DFT results

r2SCAN predicts that Mg2Ni3Sn2 (R3m) has a modulus of rigidity of 47.7 GPa, a Young modulus of 125 GPa, a Poisson ratio of 0.30, a mass density of 6.86 g/cc, a hydrostatic bulk modulus of 106 GPa and a universal elastic anisotropy (AU) of 0.89. r2SCAN predicts that AuSb2O6 (P21/c) has a modulus of rigidity of 69.1 GPa, a Young modulus of 181 GPa, a Poisson ratio of 0.31, a mass density of 8.03 g/cc, a hydrostatic bulk modulus of 154 GPa and a universal elastic anisotropy (AU) of 1.1. r²SCAN+rVV10 gives Y2Sc4Te9 (P-3c1) a modulus of rigidity of 23.0 GPa, a Young modulus of 60.2 GPa, a Poisson ratio of 0.31, a mass density of 5.24 g/cc, a hydrostatic bulk modulus of 52.1 GPa and a universal elastic anisotropy (AU) of 0.38. r2SCAN gives Gd2Mg3Ni2 (Cmmm) a modulus of rigidity of 20.5 GPa, a Young modulus of 54.5 GPa, a Poisson ratio of 0.33, a mass density of 5.50 g/cc, a hydrostatic bulk modulus of 53.0 GPa and a universal elastic anisotropy (AU) of 4.6.